r2SCAN predicts that Cu2Mg4Pd (space group R-3m, #166) has a cell volume V (hexagonal axes) of 361.4 Å³, a number of atoms in the cell of 21 and a volume per atom of 17.21 Å³.